compound & space group & functional & result \\
\hline
Cd5Sr & P6/mmm & r²SCAN & highest Γ-point phonon frequency without LO–TO splitting 160 cm^-1; minimum optical vibrational frequency 37 cm^-1; frequency ω for in-phase motion of strontium and its periodic copies 90 cm^-1 \\
PbGa2InSr & I-4m2 & r²SCAN & highest Γ-point phonon frequency without LO–TO splitting 225 cm^-1; minimum optical vibrational frequency 53 cm^-1; frequency ω for in-phase motion of strontium and its periodic copies 68 cm^-1 \\
BeHf2Si & P21/m & r²SCAN & highest Γ-point phonon frequency without LO–TO splitting 608 cm^-1; minimum optical vibrational frequency 105 cm^-1; phonon ω_rms 325 cm^-1 \\
AlOBr & Pca21 & r²SCAN+rVV10 & highest Γ-point phonon frequency without LO–TO splitting 758 cm^-1; Raman shift of the strongest line from 120 to 400 cm⁻¹ 168 cm^-1; Raman efficiency of the most intense line between 120 and 400 cm⁻¹ 146.0 10⁻⁹ per cm and steradian; total Raman scattering efficiency in the 120–400 cm⁻¹ range (excluding LO modes) 173.8 10⁻⁹ per cm and steradian; fraction of the full spectrum's integrated Raman intensity due to the strongest line from 120 to 400 cm⁻¹ 55 % \\